r2SCAN+rVV10 run on CdIn4Sb4S (R3m) finished: total spin moment = 0.00 μB/formula unit